| Compound | Space group | Method | Remark | Result |
|---|---|---|---|---|
| La₂GdScRuI₅ | P1 | r2SCAN meta-GGA | - | total magnetic moment 0.00 μB per formula unit |
| CaPb₂BiAuS₅ | Cm | rev-vdW-DF2 | - | magnetic moment 0.00 μB/formula unit |
| Hg₃AlBr₄ | P1̄ | r2SCAN+D4 | - | total spin moment per formula unit 0.00 μB |
| MgPtZn | Cmcm | r2SCAN meta-GGA | - | total magnetic moment 0.00 μB/formula unit |
| Pb₇PdGa₁₆Te₁₆Se₁₆ | P1 | HSEsol | - | magnetic moment 0.00 μB/formula unit |
| NaV₃O₆ | P6̄ | r2SCAN meta-GGA | the magnetic order is undecided | net moment per formula unit 4.0 μB |
| CsBa₂Bi₂O₇ | I4mm | r2SCAN meta-GGA | - | total spin moment 0.00 μB per formula unit |
| InGeSe₃ | R3̄ | r2SCAN meta-GGA | - | net magnetic moment 0.00 μB/formula unit |
| CuPtO₃ | C2/m | r2SCAN+U | - | net moment 0.00 μB per formula unit |
| Sc₂Mn₂CoAl | C2/m | r2SCAN meta-GGA | another spin order may be lower | net magnetic moment 4.59 μB per formula unit |
| Mn₄Pt₂CuAu | C222 | BEEF-vdW | - | magnetic moment per formula unit 0.17 μB |
| TaW₂Te₆ | Cm | rev-vdW-DF2 | - | net magnetic moment per formula unit 0.00 μB |
| CuInSi2O6 | C2/c | r2SCAN meta-GGA | - | net magnetic moment 0.00 μB per formula unit |
| CaY₂Ti₂O₇ | Cm | r2SCAN+U | - | net magnetic moment 1.00 μB/formula unit |
| SnTa2Se4 | Imm2 | r2SCAN+rVV10 | - | magnetic moment per formula unit 0.00 μB |
| FeAl | Pm-3m | DFT-LDA | other calculations of this phase find no net moment | net magnetic moment 0.66 μB/formula unit |
| Pd₉Cu₂Te | P4/mmm | r2SCAN meta-GGA | - | net magnetic moment 0.67 μB/formula unit |
| LiSr3Ca2YMg11N12 | Cm | r2SCAN meta-GGA | - | magnetic moment 0.00 μB per formula unit |
| Sc₃MnNi₂ | P4/mmm | r2SCAN meta-GGA | - | magnetic moment per formula unit 0.00 μB |
| LaMg₅Hg₂ | Immm | r2SCAN meta-GGA | - | net magnetic moment per formula unit 0.00 μB |
| AcPtBi | Pnma | r2SCAN meta-GGA | - | total magnetic moment 0.00 μB per formula unit |
| HgZn₃Se₄ | Pmn2₁ | HSE06 hybrid DFT | - | magnetic moment 0.00 μB per formula unit |
| AlI3 | P21/c | r2SCAN+rVV10 | - | total magnetic moment 0.00 μB/formula unit |
| GaSe | R3̄m | HSE06 hybrid DFT | - | magnetic moment 0.00 μB per formula unit |